First-principles data

[DFT (r2SCAN)] cubic Cs2RbCoH6 (Fm-3m, #225): electron effective mass = 1.00 m_e
[r2SCAN+rVV10] trigonal CsBiSnCl6 (P312, #149): electron effective mass = 0.96 m_e
[r2SCAN+rVV10] tetragonal MgCdZn2Te4 (I-42m, #121): electron effective mass = 0.15 m_e
[mBJ] BaZnGe2O6 (R-3): electron effective mass = 0.50 m_e
[r2SCAN+rVV10] monoclinic Rb4SnSiS6 (Cm, #8): electron effective mass = 1.20 m_e
[DFT (r2SCAN)] monoclinic Li2Cr2O7·2H2O (C2/c, #15): electron effective mass = 6.70 m_e
[r2SCAN+rVV10] trigonal Ge3Te2Se (P3m1, #156): electron effective mass = 0.19 m_e
[r2SCAN+rVV10] rhombohedral Tl3Ce3ZrSe8 (R-3m, #166): electron effective mass = 1.00 m_e
[LAK] triclinic BaNa2GeSSe3 (P1, #1): electron effective mass = 0.49 m_e
[DFT (PBEsol)] orthorhombic InAl5P6 (C222, #21), -0.75% biaxial strain in the (001) plane: electron effective mass = 0.33 m_e
[DFT (PBEsol)] Zr3Pt4As4 (I-42m): electron effective mass = 0.13 m_e
[hybrid DFT (HSE06)] InGa4P4Sb (R3m): electron effective mass = 0.16 m_e